Calculated properties

Formula, Space group, Case, Functional, Remark, top zone-centre optical mode [cm^-1]
glaserite-type Rb3LuV2O8, -, -, r2SCAN meta-GGA, has imaginary modes; without LO-TO splitting, 957
TiClI3, "P63mc, No. 186", at 3 gigapascals, MACE-MPA-0+D3(BJ) (machine-learned potential), without LO-TO splitting, 452
LaCoIn4, "Cmcm, No. 63", -, SevenNet-l3i5 (machine-learned potential), without LO-TO splitting, 176
MgHgTe2, "P3m1, No. 156", -, DFT (PBEsol), without LO-TO splitting, 243